Q: What does DFT-r2SCAN give for InRu2Ta in No. 225?
A: The E_form is -0.43 eV atom⁻¹.